According to r²SCAN+U+rVV10, KFeCl₄ in P1̄, triclinic has a volume of the unit cell (24 atoms) of 677.5 Å³. According to r2SCAN meta-GGA, MgTi2CN2 in P-3m1 has a volume of the unit cell of 59.52 Å³ and a number of atoms in the cell of 6. At the r2SCAN meta-GGA level, Y2Mg3In in Fmmm shows a volume of the unit cell (48 atoms) of 1242 Å³. At the r2SCAN meta-GGA level, CuPtSbSe₃ in P2₁2₁2₁, orthorhombic shows a volume of the unit cell of 536.9 Å³, a number of formula units Z of 4 and a volume per atom of 22.37 Å³. According to HSE06 hybrid DFT, Ni₆InSn in P6̄m2, hexagonal has a volume of the unit cell of 100.3 Å³, a number of atoms in the cell of 8 and a volume per atom of 12.54 Å³. According to r2SCAN meta-GGA, ThPdAsN in P4/nmm, tetragonal has a volume of the unit cell of 147.1 Å³, a number of atoms in the cell of 8 and a volume per atom of 18.39 Å³. At the HSE06 hybrid DFT level, SnSiC in P3̄m1, trigonal shows a volume of the unit cell of 105.9 Å³ and a number of formula units Z of 2. According to r²SCAN+rVV10, YSeS in P2₁/c, monoclinic has a volume of the unit cell of 255.7 Å³, a number of formula units Z of 4 and a volume per atom of 21.31 Å³. According to r²SCAN+rVV10, TiSnO₄ in Cmmm, orthorhombic has a volume of the unit cell (12 atoms) of 134.2 Å³ and a volume per atom of 11.18 Å³. According to PET-MAD-S 1.6 (machine-learned potential), RbNa2VO4 in I-42m has a volume of the unit cell (Z = 2) of 249.3 Å³. At the r²SCANh level, AlTa₂O₆ in P4₂/mnm, tetragonal shows a volume of the unit cell of 191.3 Å³ and a number of atoms in the cell of 18. At the PET-OMAD-S (machine-learned potential) level, Pt3Cd in Pm-3m shows a volume of the unit cell of 62.91 Å³, a number of formula units Z of 1 and a volume per atom of 15.73 Å³. According to MS1, K₂Ca₂BiAs in P4mm, tetragonal has a volume of the unit cell (6 atoms) of 228.0 Å³ and a volume per atom of 37.99 Å³. According to MACE-MPA-0 (machine-learned potential), Sr₅O₄Se in C2/m, monoclinic has a volume of the unit cell (20 atoms) of 418.9 Å³ and a volume per atom of 20.94 Å³. At the WC level, NaLaAuBi in F4̄3m, cubic shows a volume of the unit cell of 427.4 Å³ and a number of formula units Z of 4. According to DFT (PBE), Fe₂Pt₂Pd₃ in I4/mmm, tetragonal has a volume of the unit cell (14 atoms) of 203.9 Å³.